First-principles data

| Crystal | Symmetry | Functional | Remark | Relative energy E_rel (reference: P4mm ordering) [meV per atom] |
|---|---|---|---|---|
| Co2AgCu | Pmma | HSEsol | doubtful: it includes the strain energy of another functional's geometry | -6.230 |